DFT results

Formula & Space group & Method & Average Bader volume of Ti [Å3] & Average Bader volume of Ga [Å3] & Average Bader volume of C [Å3] \\
\hline
Ti3GaC & C2/m & DFT-r2SCAN & 12.1 & 21.5 & 13.4 \\